Calculated properties

| formula | symmetry | case | theory | remark | result |
|---|---|---|---|---|---|
| Cd3Hg2Se5 | R3m | on the lattice of Cd3Hg2S5 | Stillinger-Weber (force field) | without LO-TO splitting | highest Γ-point phonon frequency 282 cm⁻¹ |
| CoNiB2 | Amm2 | - | r²SCAN | - | real part of the dielectric constant at a wavelength of 633 nm 5.1; imaginary part of the relative permittivity at 633 nm 24 |
| Ba6PN2 | C2/m | - | r2SCAN+rVV10 | - | EFG asymmetry parameter η at the P site 0.91; EFG asymmetry parameter η at the N site 0.04 |
| ZrSe | P6_3/mmc | - | r²SCAN | - | bare Drude plasma energy 3.34 eV; lowest plasmon frequency 19.84 eV; α_s (opaque sample) 46 %; T_lum (film thickness 10 nm) 28 %; hyperbolic spectral bandwidth Δ(ħω) 0.00 eV; average interband contribution to Im(ε) in the 800–2500 nm range 34 |
| ZrTiO4 | Pmn21 | 2 + 2 superlattice | MACE-MPA-0 (machine-learned potential) | - | volume 14 Å^3/atom |
| CaYGa | Cmcm | - | r²SCAN | - | λ_dip (reflectance) 700 nm; reflectance at the local minimum of the reflection spectrum 45 % |
| BaPdZnSb2 | Cmme | Pb substituting for Sb (4-fold site), 1 out of 12 | GGA-PBEsol | - | D(E) averaged from about 0.4 eV below to about 0.4 eV above E_F 0.289 states/eV per atom |
| Cs2HgO2 | I4/mmm | - | r2SCAN+rVV10 | - | elastic stiffness C11 33.2 GPa; elastic stiffness C12 21.5 GPa; elastic stiffness C13 24.4 GPa; elastic stiffness C33 60.8 GPa; elastic stiffness C44 8.1 GPa; elastic stiffness C66 19.5 GPa |
| TaW5 | C2/m | - | r²SCAN | metallic, and in good metals electrons carry most of the heat | B/G 2.10; longitudinal acoustic velocity 5.11 km s⁻¹; transverse sound velocity 2.76 km s⁻¹; average speed of sound 3.08 km s⁻¹; Debye temperature (Θ_D) 362 K; minimum lattice thermal conductivity κ_min 0.92 W m-1 K-1 |
| SrAc2H8 | Immm | - | r²SCAN | - | volume 14 Å^3/atom |
| ZrTiGe2O8 | Immm | - | GGA-PBEsol | - | lowest zone-center optical phonon frequency (negative if imaginary) 61.67 cm⁻¹; average lattice thermal conductivity at 300 K 8.995 W m-1 K-1; isotropic average of the lattice thermal conductivity tensor at 300 K in the absence of isotopic disorder 9.105 W m-1 K-1 |
| Ag2GeTe2Se | Cmc2_1 | - | r2SCAN+SOC | The undoped crystal's own electrons and holes change the coefficient by 10 μV/K or more up to 10¹⁸ per cm³ at 300 K, up to 10¹⁹ at 600 K and up to 10²⁰ at 900 K, and the second set's often at heavier doping and lower temperature too. Those values, of which some even have their sign reversed, hang on the gap, and on giving electrons and holes the same relaxation time. r2SCAN usually makes a gap too narrow. HSE06 gives these bands a gap of 0.53 eV | undoped a-axis Seebeck coefficient at 300 K -164 uV/K; undoped a-axis Seebeck coefficient at 600 K -100 uV/K; undoped a-axis Seebeck coefficient at 900 K -61 uV/K; undoped thermopower at 300 K with ∇T along b -222 uV/K; undoped thermopower at 600 K with ∇T along b -114 uV/K; undoped thermopower at 900 K with ∇T along b -64 uV/K |